Simulation summary

Cd5Se4S (space group Imm2), (152) surface by r2SCAN+rVV10 -> E_surf 0.49 J m-2
(101)-oriented Be11PtSe12 surface (space group No. 43) by r²SCAN (remark: perhaps lowered by a distortion) -> E_surf 0.06 J m-2
Ba4HfAs4 (space group P-43n), (110) surface by r2SCAN+rVV10 (remark: perhaps lowered by a distortion) -> E_surf 1.02 J m-2
Li2CdSnS4 (space group Pmn21), (230) surface by r2SCAN+rVV10 -> E_surf 0.43 J m-2
(10-11)-oriented Y5Ge3N surface (space group No. 193) by r2SCAN+rVV10 -> E_surf 1.50 J m-2
Ag2NiO2 (space group C2/m), (110) surface, ending in O over Ag by r²SCAN -> E_surf 0.94 J m-2
Tb (terbium) (space group No. 166), (10-14) face by r2SCAN+rVV10 -> E_surf 1.20 J m-2
(0001)-oriented Sc2In surface (space group No. 194), half a plane of Sc termination above ScIn by r²SCAN -> E_surf 1.38 J m-2
(001)-oriented CaTiPd6 surface (space group No. 123) by r²SCAN -> E_surf 1.25 J m-2
(102)-oriented Be3SiB2 surface (space group No. 122) by r²SCAN -> E_surf 1.93 J m-2
(101)-oriented Ti4WGe3 surface (space group No. 140), slab thickness = 6.8 Å by optB88-vdW (remark: doubtful: it includes the strain energy of another functional's geometry) -> E_surf 1.97 J m-2
(10-10)-oriented Sc3Ru3BP2 surface (space group No. 189), slab thickness = 16.9 Å by GGA-PBEsol -> E_surf 2.28 J m-2
V48Ga15BC15N (space group P1), (001) surface by r²SCAN -> E_surf 2.56 J m-2
(100)-oriented NdMnGeH surface (space group No. 129), NdMnGeH termination above NdMnGeH by r²SCAN -> E_surf 1.53 J m-2
(11-1)-oriented baddeleyite-type titanium dioxide surface by r²SCAN -> E_surf 1.02 J m-2 [measured: TiO2 (rutile, P42/mnm): mean surface energy = 2.2 J/m² (surface enthalpy)]
Mn3Si (trimanganese silicide) (space group No. 139), (001) face by r²SCAN -> E_surf 2.05 J m-2
Rb3K(BF4)4 (space group P-4m2), (001) surface, another cut by r²SCAN -> E_surf 0.16 J m-2
(10-10)-oriented La3BiS3 surface (space group No. 161) by r2SCAN+rVV10 (remark: may be polar) -> E_surf 0.80 J m-2
MoP2 (space group Cmc21), (061) surface by r²SCAN -> E_surf 1.73 J m-2
(110)-oriented L21 ScCu2Al surface, slab thickness = 6.5 Å by GGA-PBEsol -> E_surf 1.66 J m-2
(111)-oriented HfCoSi3 surface (space group No. 65), treated as non-magnetic by r²SCAN -> E_surf 1.84 J m-2
(001)-oriented Ba2HfS4 surface (space group No. 139), S termination above Ba by r2SCAN+rVV10 -> E_surf 0.50 J m-2
(100)-oriented Hf6Co16Ge7 surface (space group No. 225) by r²SCAN -> E_surf 2.15 J m-2
(110)-oriented half-Heusler TiFeSb surface by r²SCAN -> E_surf 1.52 J m-2
(01-15)-oriented Li3Sc5Te8 surface (space group No. 166) by r2SCAN+rVV10 -> E_surf 0.65 J m-2
(010)-oriented Ho5AsS4 surface (space group No. 71) by r²SCAN -> E_surf 0.74 J m-2
(010)-oriented MnFe3Al2 surface (space group No. 65), FeAl termination above MnFe by r²SCAN -> E_surf 1.78 J m-2
(11-20)-oriented InAl2PSb2 surface (space group No. 156), slab thickness = 4.3 Å by PET-MAD-S 1.6 (machine-learned potential) -> E_surf 0.44 J m-2
lanarkite (monobasic lead sulfate), (110) face, Pb termination above O by r²SCAN -> E_surf 0.29 J m-2
(10-11)-oriented La2Ni2Te surface (space group No. 187), treated as non-magnetic by r2SCAN+rVV10 -> E_surf 1.04 J m-2
EuRuSi2 (space group P21/m), (001) surface by r²SCAN -> E_surf 1.41 J m-2
WN (tungsten mononitride) (space group No. 186), (10-10) face by r²SCAN -> E_surf 1.78 J m-2